First-principles data

1T-hafnium disulfide, at 4 GPa | evGW0@PBEsol | calculated bandgap: 1.64 eV; vs experiment: HfS2 (P-3m1) at ambient pressure: band gap = 1.9 eV